Simulation summary

With PET-OMat-S (machine-learned potential), we obtain for Ag3ZrSe4 in Amm2 a cell volume (16 atoms) of 448.5 Å³. Calculations on Ta3W2C5 in Immm with PET-MAD-S 1.6 (machine-learned potential) yield a volume of the conventional unit cell (Z = 2) of 215.4 Å³.